Computed values

crystal  space group  method  r2SCAN ratio of the top to the bottom of the first phonon gap (1 if gapless)  zero-point energy EZP from r2SCAN phonons [meV/atom]  entropy of lattice vibrations at 298 K at the r2SCAN level [J/(mol K)]
Rb2Li2GeO4  P-1  r2SCAN, harmonic  1.04  61.0  218.7